DFT results

Compound; Space group; Theory; Result
Be2GeO4; R-3; HSE06; "unit cell volume (hexagonal axes, Z = 18) 1184 Å³; volume per atom 9.400 Å³"
indium(II) telluride; P6₃/mmc, No. 194; r2SCAN+rVV10+SOC; "cell volume V (Z = 4) 287.5 Å³; volume per atom 35.93 Å³"